r2SCAN+rVV10 gives InLiTe₂ (R-3m, #166) a unit cell volume (hexagonal axes) of 322.4 Å³, a number of formula units Z of 3 and a volume per atom of 26.87 Å³.

r2SCAN+rVV10 gives In₂AgKS₄ (I-42m, #121) a unit cell volume of 431.4 Å³, a number of formula units Z of 2 and a volume per atom of 26.96 Å³.

MACE-MPA-0 (machine-learned potential) gives Al₅CoW₂ (P4/mmm, #123) a cell volume V of 113.8 Å³, a number of formula units Z of 1 and a volume per atom of 14.22 Å³.

r2SCAN+rVV10 predicts that Sr16Ge3As2Te7 (P1) has a volume of the conventional unit cell (28 atoms) of 931.6 Å³.

DFT-PBE predicts that Ru₂CoCaB₂ (Cmmm, #65) has a unit-cell volume (Z = 2) of 149.9 Å³.

DFT (r2SCAN) gives AgMoCl₆ (R-3, #148) a volume of the unit cell (hexagonal axes) of 571.1 Å³ and a number of formula units Z of 3.

r2SCAN+rVV10 predicts that C₅H₆Br₂N₂O₂ (Pnma, #62) has a unit-cell volume (Z = 4) of 776.6 Å³.

HSE06+D3 gives C2H8BrN (C2/m) a unit cell volume (48 atoms) of 482.9 Å³.

DFT-PBE predicts that Nb has a unit-cell volume of 36.14 Å³, a number of atoms in the cell of 2 and a volume per atom of 18.07 Å³.

DFT (r2SCAN) predicts that Rb₃O₂F₂ (Immm, #71) has a conventional cell volume (14 atoms) of 304.5 Å³.

DFT (r2SCAN) gives AlHf₃N (Cmcm, #63) a volume of the unit cell (20 atoms) of 331.6 Å³ and a volume per atom of 16.58 Å³.

PBE+U predicts that RhMnNd₂O₆ (P2₁/c, #14) has a unit cell volume (Z = 2) of 247.6 Å³.

DFT-PBEsol predicts that Re₃N (P-6m2, #187) has a unit cell volume of 48.35 Å³, a number of atoms in the cell of 4 and a volume per atom of 12.09 Å³.

SevenNet-l3i5 (machine-learned potential) gives Ni₃PdSi₄ (Pm, #6) a cell volume (Z = 1) of 103.1 Å³ and a volume per atom of 12.89 Å³.

DFT (r2SCAN) gives Ba5P4 (Cmce) a conventional cell volume (Z = 4) of 1184 Å³ and a volume per atom of 32.90 Å³.

hybrid DFT (HSE06) gives MnPd2Pt2Zn3 (Pmmm) a conventional cell volume (8 atoms) of 116.0 Å³.

DFT (r2SCAN) predicts that K2NbVO6 (Amm2) has a unit-cell volume (20 atoms) of 255.8 Å³.

DFT-PBEsol predicts that ZnPt₂Li (Fm-3m, #225) has a unit-cell volume (16 atoms) of 210.2 Å³.

r2SCAN+rVV10 gives Ba4P2Te (R-3m) a conventional cell volume (hexagonal axes, 21 atoms) of 817.3 Å³.

DFT (r2SCAN) gives AuGdSi (P-6m2, #187) a unit-cell volume (Z = 1) of 63.75 Å³.

GFN1-xTB (tight binding) gives AlB₃N₃P (Cm, #8) a cell volume V of 164.6 Å³ and a number of atoms in the cell of 16.

DFT (r2SCAN) gives Ca₂GaC₂N₅ (Pmmn, #59) a cell volume (20 atoms) of 265.6 Å³.

PET-OMat-S (machine-learned potential) predicts that AlInAsSb (Pmm2, #25) has a conventional cell volume (4 atoms) of 118.7 Å³.

r2SCAN+D3(BJ)-ATM predicts that CuCaO₂ (Cmmm, #65) has a unit cell volume (Z = 4) of 190.2 Å³.

SevenNet-0 (machine-learned potential) gives Mo₉ScY₂ (R-3m, #166) a unit cell volume (hexagonal axes) of 683.2 Å³ and a number of atoms in the cell of 36.

PET-OMAD-S (machine-learned potential) gives W₃HfC₄ (P-43m, #215) a unit cell volume of 106.3 Å³ and a number of atoms in the cell of 8.

DFT (r2SCAN) gives Zn₃Cu₄Ti (P4/mmm, #123) a cell volume of 102.9 Å³ and a number of atoms in the cell of 8.

SevenNet-l3i5 (machine-learned potential) gives Ge2STe (Pmc21) (remark: doubtful: it relaxed to a cell whose proportions differ from the given one's by over 8%) a volume of the unit cell of 219.6 Å³ and a number of atoms in the cell of 8.

PET-MAD-S 1.6 (machine-learned potential) predicts that GaAl₅ (Cmmm, #65) has a volume of the conventional unit cell of 192.6 Å³ and a number of atoms in the cell of 12.

DFT (r2SCAN) predicts that Th₃Si₂ (P4/mbm, #127) has a cell volume V (10 atoms) of 257.5 Å³.

DFT-PBE gives Na2CaCd3 (P63/mmc) a unit cell volume of 348.6 Å³, a number of atoms in the cell of 12 and a volume per atom of 29.05 Å³.

PBE+D3(BJ) predicts that CaMg2Bi2 (P-3m1) has a conventional cell volume (5 atoms) of 147.4 Å³.